{"compound": "NbRb3S3Te", "space_group": "Pmc21", "method": "r2SCAN+rVV10", "cell volume V (Z = 8) [Å³]": 2193}
{"compound": "GaIn3Mg2O8", "space_group": "R3m", "method": "GGA-PBEsol", "cell volume V (hexagonal axes, 42 atoms) [Å³]": 507.0}
{"compound": "Al3Au2Y", "space_group": "P6/mmm", "method": "r²SCAN", "unit-cell volume [Å³]": 111.3, "number of formula units Z": 1}
{"compound": "TiPtS4", "space_group": "I41md", "method": "GFN1-xTB (tight binding)", "conventional cell volume (Z = 4) [Å³]": 440.9}